Experimentally, Na4Al3Si3O12Cl (P-43n) has a refractive index of 1.483 (sodalite, at 589 nm, approximate). Within HSE06, Na4Al3Si3O12Cl in P-43n is found to have an electronic permittivity of 2.16, a refractive index of 1.47, a birefringence of 0.000, a reflectance below the gap of 0.036 and an electronic polarisability of 23.2 Å³ per formula unit.
Within HSE06, trigonal Sc2GaF9 (scandium gallium fluoride) in P-3m1, #164 is found to have an electronic permittivity of 2.01, a refractive index of 1.42, a birefringence of 0.001, a reflectance below the gap of 0.030 and an electronic polarisability of 11.0 Å³ per formula unit.